{"compound": "UTiCl₆", "space_group": "No. 12", "method": "r²SCAN+U+rVV10", "energy above the hull (EAH) [meV atom⁻¹]": 77, "ρ [g/cm³]": 3.90, "energy of formation including the spin-orbit interaction [eV per atom]": -2.004}
{"compound": "NiRh₆Ga₅", "space_group": "No. 71", "system": "(001) slab", "method": "r2SCAN meta-GGA", "surface energy γ [J m-2]": 1.6}
{"compound": "Sr₂HfGeO₆", "space_group": "No. 141", "method": "GGA-PBEsol", "magnetization M [μ_B/atom]": 0.0}
{"compound": "Zr2AuGa", "space_group": "Cmmm", "method": "HSE03", "wavenumber of the lowest-lying optical phonon at the Brillouin zone centre (negative if imaginary) [cm⁻¹]": 61.27}